DFT results

Compound	Space group	Method	Result
monoclinic SrAgTaS₄	P2₁/m	r2SCAN+rVV10	formation energy -1.23 eV per atom
tetragonal CaY₂Cu₂	P4/mbm	r²SCAN	interband ε2 (0.5 eV) 110; interband ε2 (0.75 eV) 52; interband ε2 (1 eV) 37; interband ε2 (1.25 eV) 24; interband ε2 (1.5 eV) 18; interband ε2 (2 eV) 9.2